[r2SCAN meta-GGA] As₂BiCa₄Mg₂Sb [Cm]: unit cell volume (Z = 2) = 568.1 Å³
[HSEsol] In₃Ru [P4₂/mnm]: unit cell volume (Z = 4) = 346.7 Å³